{"compound": "Lu2Tl3", "space_group": "Fdd2", "method": "r²SCAN", "density [g/cm³]": 12.46, "energy above competing phases [meV/atom]": 15, "cohesive energy [eV/atom]": 3.24, "states at Fermi level [per eV per atom]": 0.61}
{"compound": "Ca6N", "space_group": "P-3m1", "method": "BEEF-vdW", "density [g/cm³]": 1.78, "states at Fermi level [per eV per atom]": 0.96}
{"compound": "Hf2ZnN", "space_group": "Cmcm", "method": "r²SCAN", "density [g/cm³]": 12.11, "cohesive energy [eV/atom]": 5.84, "states at Fermi level [per eV per atom]": 0.393}
{"compound": "zinc-blende GaSb", "space_group": "F-43m", "system": "+3% uniaxial strain along [001]", "method": "PBEsol", "density [g/cm³]": 5.503, "mean distance to the nearest neighbour [Å]": 2.658, "shortest distance from Sb to its first shell of neighbours [Å]": 2.658, "longest distance from Sb to its first shell of neighbours [Å]": 2.658, "mean transverse strain [%]": -0.859, "experiment": "unstrained GaSb (F-43m): density 5.619 g/cm³ (single crystal, 293 K)"}
{"compound": "LuPtZn", "space_group": "#62", "method": "PBEsol", "density [g/cm³]": 13.29, "states at Fermi level [per eV per atom]": 0.43}
{"compound": "tetragonal spinel Cu2GeO4", "method": "r²SCAN", "density [g/cm³]": 5.79, "cohesive energy [eV/atom]": 4.47}
{"compound": "manganese(II) tellurite", "space_group": "#186", "method": "r²SCAN+U", "density [g/cm³]": 4.76}
{"compound": "CsCo2Se2", "space_group": "#139", "method": "r²SCAN", "density [g/cm³]": 5.81, "energy above competing phases [meV/atom]": 68, "cohesive energy [eV/atom]": 3.65}
{"compound": "InCr(BO3)2", "space_group": "#148", "method": "r²SCAN+U", "density [g/cm³]": 4.94, "energy above competing phases [meV/atom]": -1}
{"compound": "LiRhBi", "space_group": "#216", "method": "r²SCAN", "density [g/cm³]": 8.79, "cohesive energy [eV/atom]": 3.35, "states at Fermi level [per eV per atom]": 0.611}
{"compound": "RbAgCuF6", "space_group": "#15", "method": "r²SCAN", "density [g/cm³]": 4.47, "energy above competing phases [meV/atom]": 5, "cohesive energy [eV/atom]": 3.33}
{"compound": "BaLaCuS3", "space_group": "#63", "method": "r²SCAN", "density [g/cm³]": 4.78, "energy above competing phases [meV/atom]": 9, "cohesive energy [eV/atom]": 5.11}
{"compound": "LuIr2Be2", "space_group": "I4/mmm", "method": "r²SCAN", "density [g/cm³]": 13.22, "cohesive energy [eV/atom]": 5.98, "states at Fermi level [per eV per atom]": 0.24}
{"compound": "OsGa", "space_group": "Pm-3m", "system": "no spin", "method": "PBE", "density [g/cm³]": 15.26, "cohesive energy [eV/atom]": 5.39, "states at Fermi level [per eV per atom]": 0.77}
{"compound": "Ba2ScOsO6", "space_group": "#166", "method": "r²SCAN", "density [g/cm³]": 7.37, "energy above competing phases [meV/atom]": 38, "cohesive energy [eV/atom]": 6.08}
{"compound": "Ru2Pd2Be3", "space_group": "I4/mmm", "method": "r²SCAN", "density [g/cm³]": 9.26, "cohesive energy [eV/atom]": 5.01, "states at Fermi level [per eV per atom]": 0.47}
{"compound": "Cs3AgPt2Te4", "space_group": "#71", "method": "r²SCAN", "density [g/cm³]": 6.69, "cohesive energy [eV/atom]": 3.32}
{"compound": "Ga2PSb", "space_group": "#122", "method": "PBEsol", "density [g/cm³]": 5.079, "mean distance to the nearest neighbour [Å]": 2.437, "lattice constant a [Å]": 5.777, "lattice constant c [Å]": 11.45, "mean distance from the Sb site to its 4 nearest neighbours [Å]": 2.628}
{"compound": "Ni2SnS2", "space_group": "Pbcn", "method": "r²SCAN", "density [g/cm³]": 6.35, "energy above competing phases [meV/atom]": 111, "cohesive energy [eV/atom]": 4.03, "states at Fermi level [per eV per atom]": 0.46}
{"compound": "FeCr(BO3)2", "space_group": "#148", "method": "r²SCAN+U", "density [g/cm³]": 4.24, "energy above competing phases [meV/atom]": 0}
{"compound": "TiFe2B2", "space_group": "Pmm2", "method": "r²SCAN", "density [g/cm³]": 6.05, "energy above competing phases [meV/atom]": 77, "cohesive energy [eV/atom]": 5.87, "states at Fermi level [per eV per atom]": 0.37}
{"compound": "Zr2Ga", "space_group": "#140", "method": "r²SCAN", "density [g/cm³]": 6.86, "energy above competing phases [meV/atom]": -13, "cohesive energy [eV/atom]": 5.27, "states at Fermi level [per eV per atom]": 0.85}
{"compound": "Ti2TcGa", "space_group": "F-43m", "method": "r²SCAN", "density [g/cm³]": 7.29, "energy above competing phases [meV/atom]": 240, "cohesive energy [eV/atom]": 5.00}
{"compound": "NaAl(CO3)2", "space_group": "R-3", "method": "r²SCAN", "density [g/cm³]": 2.91, "energy above competing phases [meV/atom]": -83, "cohesive energy [eV/atom]": 5.78}
{"compound": "orthorhombic dichromium boride", "method": "r²SCAN", "density [g/cm³]": 6.80, "energy above competing phases [meV/atom]": 58, "cohesive energy [eV/atom]": 4.61, "states at Fermi level [per eV per atom]": 0.53, "experiment": "density 6.53 g/cm³ (orthorhombic, calculated from lattice constants)"}
{"compound": "CaSnS3", "space_group": "#15", "method": "r²SCAN+rVV10", "density [g/cm³]": 3.32, "energy above competing phases [meV/atom]": 85, "cohesive energy [eV/atom]": 4.20}
{"compound": "BiO2", "space_group": "C2/c", "method": "r²SCAN+D3", "density [g/cm³]": 9.51, "energy above competing phases [meV/atom]": -9}
{"compound": "Na2BaTeCl2", "space_group": "P-3m1", "method": "vdW-DF-cx", "density [g/cm³]": 3.70}
{"compound": "AlTi4N5", "space_group": "#156", "system": "no spin", "method": "r²SCAN", "density [g/cm³]": 4.84, "cohesive energy [eV/atom]": 6.42, "states at Fermi level [per eV per atom]": 0.31}
{"compound": "TaNbN3", "space_group": "#62", "method": "r²SCAN", "density [g/cm³]": 10.52, "energy above competing phases [meV/atom]": 61, "cohesive energy [eV/atom]": 6.94, "states at Fermi level [per eV per atom]": 0.24}
{"compound": "GdTaRu2", "space_group": "#225", "method": "r²SCAN", "density [g/cm³]": 12.85, "energy above competing phases [meV/atom]": 34, "cohesive energy [eV/atom]": 6.41, "states at Fermi level [per eV per atom]": 0.21}
{"compound": "Li5V3O8", "space_group": "#22", "method": "r²SCAN+rVV10", "density [g/cm³]": 3.95, "cohesive energy [eV/atom]": 5.41}